First-principles data

According to SevenNet-l3i5 (machine-learned potential), AuPdO$_{2}$ (P6$_{3}$/mmc) has a formation energy from the elements of 0.0 eV/atom.